Computed values

formula	functional	remark	work of separation W_sep [J/m2]
film of arsenic(0001) on magnesium germanium phosphide (101), lattice match 2	r²SCAN+rVV10	this method failed a lab check: work of separation	0.510
film of rhodium silicide (100) on trigonal silica(01-11)	r²SCAN+rVV10	this method failed a lab check: work of separation	0.997